Calculated properties

DFT-r2SCAN predicts that cubic ZrAuGa [#216] (temperature: 300) has a maximum directional lattice thermal conductivity at 300 K from the Boltzmann transport equation with r2SCAN of 15.56 W/m-K, a mean κ_lat at 300 K with no phonon–isotope scattering (r2SCAN phonon BTE) of 15.76 W/m-K, a four-phonon scattering rate of heat-carrying phonons normalized to their total rate at 300 K (Boltzmann equation, r2SCAN functional) of 5.9 %, a phonon MFP at 50% of cumulative κ_L at 300 K from the Boltzmann transport equation with r2SCAN of 193.8 nm, a κ_L along a at 300 K (BTE, r2SCAN) of 15.56 W/m-K and a lattice contribution to the thermal conductivity along b at 300 K (Boltzmann transport, r2SCAN meta-GGA) of 15.56 W/m-K.
DFT-r2SCAN predicts that cubic Mg3ZnS4 [#215] has a maximum directional lattice thermal conductivity at 300 K from the Boltzmann transport equation with r2SCAN of 17.71 W/m-K.
DFT-r2SCAN predicts that rhombohedral LuYN2 [#166] (temperature: 300) has a maximum directional lattice thermal conductivity at 300 K from the Boltzmann transport equation with r2SCAN of 16.63 W/m-K, a mean κ_lat at 300 K with no phonon–isotope scattering (r2SCAN phonon BTE) of 15.55 W/m-K, a four-phonon scattering rate of heat-carrying phonons normalized to their total rate at 300 K (Boltzmann equation, r2SCAN functional) of 7.7 %, a phonon MFP at 50% of cumulative κ_L at 300 K from the Boltzmann transport equation with r2SCAN of 26.4 nm, a κ_L along a at 300 K (BTE, r2SCAN) of 16.63 W/m-K and a lattice contribution to the thermal conductivity along b at 300 K (Boltzmann transport, r2SCAN meta-GGA) of 16.63 W/m-K.
DFT-r2SCAN predicts that orthorhombic Ca5NbN5 [#57] has a maximum directional lattice thermal conductivity at 300 K from the Boltzmann transport equation with r2SCAN of 5.24 W/m-K.